| Compound | Space group | System | Method | Remark | Result |
|---|---|---|---|---|---|
| Ir2Mg2Sr | I4/mmm | - | r2SCAN meta-GGA | metallic, and in good metals electrons carry most of the heat | bulk over shear modulus 2.31; longitudinal sound speed 3.95 km/s; transverse sound speed 2.07 km/s; mean sound speed 2.32 km/s; Debye temperature 249 K; minimum lattice thermal conductivity 0.59 W/(m K) |
| Ge3S2Te4 | P3m1 | at 2 GPa | N12-SX | - | density of states within about 0.2 eV of the Fermi level 0.469 states/eV per atom |
| Ga4Pt2RhSr | R-3m | - | r2SCAN meta-GGA | - | field gradient Vzz (Sr) 1.24 ×10²¹ V/m²; field gradient's asymmetry (Sr) 0.00; quadrupole coupling size (Sr) 9.12 MHz; highest NQR line (Sr) 1.52 MHz; field gradient Vzz (Rh) -0.86 ×10²¹ V/m²; field gradient's asymmetry (Rh) 0.00 |
| PtIrRhNb | Pmmm | - | r2SCAN meta-GGA | - | elastic constant (C44) 186 GPa; elastic constant (C55) 192 GPa; elastic constant (C66) 187 GPa |